Simulation summary

We ran HSE on tetragonal Ag2BeGeTe4 [I-42m] (remark: without spin-orbit coupling) and found that its calculated energy gap is 0.20 eV.